Calculated properties

Cu2CdSnSeSTe2 (space group Cm) by PBEsol+D3(BJ) -> unit cell volume (16 atoms) 398.0 Å³
AlPtFeHf (space group F4̄3m) by MACE-MPA-0 (machine-learned potential) -> unit cell volume (Z = 4) 239.8 Å³
Nb₃Ta₂TiC₃ (space group R3) by HSE06 -> cell volume (hexagonal axes, Z = 3) 369.3 Å³
PaBa₂O₄ (space group Pbam) by r2SCAN -> unit cell volume 261.0 Å³, number of formula units Z 2
InCd₂CuS₄ (space group I4̄2m) by vdW-DF3-opt1 -> volume of the unit cell (16 atoms) 365.6 Å³
TiP₂O₇ (space group P2₁) by PBE -> conventional cell volume (20 atoms) 272.5 Å³, volume per atom 13.63 Å³
Fe₃RbO₆ (space group P6₃/m) by r2SCAN+U -> unit cell volume 302.2 Å³, number of formula units Z 2
RuTiHf₂ (space group P4/mmm) by rSCAN -> conventional cell volume 72.87 Å³, number of formula units Z 1, volume per atom 18.22 Å³
Sn3GeSi (space group R3m) by MACE-MPA-0 (machine-learned potential) -> unit cell volume (hexagonal axes) 882.5 Å³, number of atoms in the cell 30
Be₂PoTe (space group I4̄2d) by HSE06 -> unit-cell volume 376.8 Å³, number of atoms in the cell 16, volume per atom 23.55 Å³
LuLa₂Mg₃N₃O₃ (space group C2/m) by SevenNet-0 (machine-learned potential) -> volume of the conventional unit cell 343.4 Å³, number of atoms in the cell 24, volume per atom 14.31 Å³
Ti₃N₅ (space group P4/mmm) by PBEsol -> volume of the conventional unit cell 82.16 Å³, number of formula units Z 1
rutile GeO₂ (space group P4₂/mnm) by PET-OMAD-S+D3(BJ) (machine-learned potential) -> cell volume (6 atoms) 55.79 Å³
LaPCl (space group P21/c) by r2SCAN+rVV10 -> volume of the unit cell 310.2 Å³, number of formula units Z 4
Co₄CaO₈ (space group R3̄m) by PET-OMat-S (machine-learned potential) -> cell volume (hexagonal axes) 455.5 Å³, number of formula units Z 3
HfLu₃N₄ (space group Cmmm) by r2SCAN -> cell volume V (Z = 2) 204.1 Å³
Zn₇Mo (space group Fm3̄m) by PBEsol -> unit-cell volume (32 atoms) 450.6 Å³, volume per atom 14.08 Å³
AgCd2AlS4 (space group I-42m) by PBEsol -> cell volume V 362.2 Å³, number of formula units Z 2, volume per atom 22.64 Å³
Al₃PAs₂ (space group Pmm2) by r2SCAN -> volume of the conventional unit cell (12 atoms) 264.9 Å³
HfNH (space group F4̄3m) by PBEsol -> cell volume V (12 atoms) 119.1 Å³
ScSb₃SeTe₅ (space group Cm) by LDA -> cell volume 583.3 Å³, number of atoms in the cell 20
anatase-type ZrO₂ by PBE -> unit-cell volume 175.6 Å³, number of formula units Z 4
GaTi₂Si (space group Pmc2₁) by PBE -> unit cell volume 126.9 Å³, number of atoms in the cell 8
Co₁₀VNb (space group C2/m) by r2SCAN (remark: doubtful) -> unit cell volume (Z = 2) 273.1 Å³
AlFe (space group Pm3̄m) by BEEF-vdW -> unit cell volume 23.84 Å³, number of atoms in the cell 2
Ga₅AgMg₄ (space group P4/mmm) by PBEsol -> unit cell volume (10 atoms) 179.9 Å³
fluorite-type CoSi₂ by r2SCAN -> conventional cell volume 150.0 Å³, number of atoms in the cell 12
WTa₂ (space group P4/mmm) by PBEsol -> cell volume V (6 atoms) 101.4 Å³
H₂I₃ (space group Fdd2) by BEEF-vdW (remark: doubtful: it relaxed to a cell whose proportions differ from the given one's by over 8%) -> volume of the unit cell 1354 Å³, number of formula units Z 8
LaNd3Zr4O14 (space group R-3m) by MACE-MPA-0 (machine-learned potential) -> unit-cell volume (hexagonal axes, Z = 3) 948.9 Å³
Al₄Mg₄CaSrN₈ (space group P1) by SevenNet-l3i5+D3(BJ) (machine-learned potential) -> cell volume V (18 atoms) 217.7 Å³, volume per atom 12.10 Å³
CoRu₂W (space group Pmm2) by PBEsol -> cell volume (8 atoms) 104.4 Å³, volume per atom 13.06 Å³